1. Ti2NbPd8 [C2/m]: r2SCAN meta-GGA field gradient Vzz (Ti) -0.27 ×10²¹ V/m², field gradient's asymmetry (Ti) 0.26, quadrupole coupling size (Ti) 1.62 MHz, highest NQR line (Ti) 0.344 MHz, field gradient Vzz (Nb) -2.85 ×10²¹ V/m², field gradient's asymmetry (Nb) 0.70
2. SrAg2Zn2 [I4/mmm]: r2SCAN meta-GGA field gradient Vzz (Sr) -1.12 ×10²¹ V/m², field gradient's asymmetry (Sr) 0.00, quadrupole coupling size (Sr) 8.29 MHz, highest NQR line (Sr) 1.38 MHz, field gradient Vzz (Ag) 7.36 ×10²¹ V/m², field gradient's asymmetry (Ag) 0.00
3. La2Pt4AuSi3 [P-4m2]: r2SCAN meta-GGA field gradient Vzz (La) 4.37 ×10²¹ V/m², field gradient's asymmetry (La) 0.94, quadrupole coupling size (La) 21.8 MHz, highest NQR line (La) 4.22 MHz
4. Fe2I5Br [P1]: r2SCAN+U+rVV10 field gradient Vzz (Br) 20.0 ×10²¹ V/m², field gradient's asymmetry (Br) 0.05, quadrupole coupling size (Br) 149 MHz, highest NQR line (Br) 74.6 MHz
5. Sr2AlSi [Amm2]: r2SCAN meta-GGA field gradient Vzz (Al) -0.84 ×10²¹ V/m², field gradient's asymmetry (Al) 0.95, quadrupole coupling size (Al) 2.99 MHz, highest NQR line (Al) 0.799 MHz, field gradient Vzz (Si) 0.61 ×10²¹ V/m², field gradient's asymmetry (Si) 0.89
6. Na2Cr2PaS6 [C2/m]: r2SCAN meta-GGA field gradient Vzz (Na) -0.54 ×10²¹ V/m², field gradient's asymmetry (Na) 0.13, quadrupole coupling size (Na) 1.36 MHz, highest NQR line (Na) 0.683 MHz, field gradient Vzz (Cr) -1.27 ×10²¹ V/m², field gradient's asymmetry (Cr) 0.32
7. TaMoZn4 [F-43m]: r2SCAN meta-GGA field gradient Vzz (Ta) 0.00 ×10²¹ V/m², field gradient Vzz (Mo) 0.00 ×10²¹ V/m², field gradient Vzz (Zn) 2.94 ×10²¹ V/m², field gradient's asymmetry (Zn) 0.00, quadrupole coupling size (Zn) 8.67 MHz, highest NQR line (Zn) 2.60 MHz
8. RbPdHBr6 [P-1]: r2SCAN+rVV10 field gradient Vzz (Rb) -2.07 ×10²¹ V/m², field gradient's asymmetry (Rb) 0.41, quadrupole coupling size (Rb) 6.70 MHz, highest NQR line (Rb) 3.44 MHz, field gradient Vzz (H) 0.47 ×10²¹ V/m², field gradient's asymmetry (H) 0.28